Crystal & Symmetry & Method & Result \\
\hline
Ba$_{2}$SrO$_{3}$ & P-3m1 & r2SCAN & average on-site IFC (Ba) 93 N/m; average on-site IFC (Sr) 98 N/m; average on-site IFC (O) 64 N/m \\
CaPtO$_{3}$ & Cmcm & r2SCAN & average on-site IFC (Ca) 140 N/m; average on-site IFC (Pt) 635 N/m; average on-site IFC (O) 229 N/m \\
NiAs-type magnesium selenide & P6$_{3}$/mmc & r2SCAN & average on-site IFC (Mg) 68 N/m; average on-site IFC (Se) 99 N/m \\
tetragonal tantalum oxyphosphate & - & r2SCAN & average on-site IFC (Ta) 603 N/m; average on-site IFC (P) 1006 N/m; average on-site IFC (O) 355 N/m \\
CsEr$_{6}$CI$_{12}$ & R-3 & r²SCAN+rVV10 & average on-site IFC (Cs) 13 N/m; average on-site IFC (Er) 127 N/m; average on-site IFC (C) 53 N/m; average on-site IFC (I) 61 N/m \\
Nd$_{2}$WO$_{6}$ (neodymium oxytungstate) & P2$_{1}$2$_{1}$2$_{1}$ & r2SCAN & average on-site IFC (Nd) 211 N/m; average on-site IFC (W) 629 N/m; average on-site IFC (O) 210 N/m \\
scheelite-type sodium pertechnetate & - & r2SCAN & average on-site IFC (Na) 27 N/m; average on-site IFC (Tc) 1111 N/m; average on-site IFC (O) 278 N/m \\
type-I clathrate Si & Pm-3n & r2SCAN & average on-site IFC (Si) 207 N/m \\
ordered CdSe$_{0.75}$S$_{0.25}$ & Pmn2$_{1}$ & r²SCAN+rVV10 & average on-site IFC (Cd) 91 N/m; average on-site IFC (Se) 119 N/m; average on-site IFC (S) 124 N/m \\
LiSrP & P63/mmc & r2SCAN & average on-site IFC (Li) 53 N/m; average on-site IFC (Sr) 72 N/m; average on-site IFC (P) 84 N/m \\
Mg$_{3}$Ta$_{6}$O$_{11}$ & P-3m1 & r2SCAN & average on-site IFC (Mg) 179 N/m; average on-site IFC (Ta) 454 N/m; average on-site IFC (O) 210 N/m \\
Cu2(OH)3Cl & Pnma & r2SCAN & average on-site IFC (Cu) 201 N/m; average on-site IFC (O) 393 N/m; average on-site IFC (H) 252 N/m; average on-site IFC (Cl) 53 N/m \\
C6H12N6O10Zn & P-1 & r²SCAN+rVV10 & average on-site IFC (Zn) 144 N/m; average on-site IFC (C) 826 N/m; average on-site IFC (O) 450 N/m; average on-site IFC (N) 705 N/m; average on-site IFC (H) 257 N/m \\
C$_{7}$H$_{5}$Br$_{2}$O$_{2}$Re & P2$_{1}$/m & r²SCAN+rVV10 & average on-site IFC (Re) 614 N/m; average on-site IFC (H) 230 N/m; average on-site IFC (C) 747 N/m; average on-site IFC (O) 571 N/m; average on-site IFC (Br) 73 N/m \\
rock-salt vanadium nitride & - & r2SCAN & average on-site IFC (V) 157 N/m; average on-site IFC (N) 219 N/m \\
Cd3Al2Si3O12 & Ia-3d & r2SCAN & average on-site IFC (Cd) 155 N/m; average on-site IFC (Al) 285 N/m; average on-site IFC (Si) 679 N/m; average on-site IFC (O) 294 N/m \\